DFT results

We ran r2SCAN+rVV10 on Ga₃AlGeO₈ (space group Cm) and found that its unit cell volume is 272.1 Å³, its number of atoms in the cell is 26 and its volume per atom is 10.47 Å³.

When GaAlInBP₄ (space group Pm) is calculated with GFN1-xTB (tight binding), the unit cell volume (8 atoms) is 162.3 Å³.

We ran r2SCAN+rVV10 on BaMgAlI7 (space group P1) and found that its unit cell volume is 438.5 Å³ and its number of formula units Z is 1.

We ran r2SCAN+D3(BJ) on tungsten dioxide (space group R3m) and found that its unit cell volume (hexagonal axes, 9 atoms) is 102.5 Å³.

When Ir₃LaGeSi (space group P6₃/mmc) is calculated with GGA-PBEsol, the unit cell volume is 203.6 Å³ and the number of atoms in the cell is 12.

We ran r2SCANh on Ga₆Sr₂O₉S₂ (space group R32) and found that its unit cell volume (hexagonal axes, 57 atoms) is 819.7 Å³ and its volume per atom is 14.38 Å³.

When SnTiO₄ (space group C2/m) is calculated with r2SCAN+rVV10, the unit cell volume is 299.3 Å³ and the number of atoms in the cell is 24.

When V₃O (space group I4̄2m) is calculated with GGA-PBEsol, the unit cell volume (32 atoms) is 349.7 Å³ and the volume per atom is 10.93 Å³.